## Mg3Rh4Al (space group R-3m)
r2SCAN results
phonon-limited resistivity at 300 K along the most conductive direction (r2SCAN, with any spin-orbit correction): 4.36 uOhm cm

## Mg16ZnAl12 (space group I-43m)
r2SCAN results
phonon-limited resistivity at 300 K along the most conductive direction (r2SCAN, with any spin-orbit correction): 18.55 uOhm cm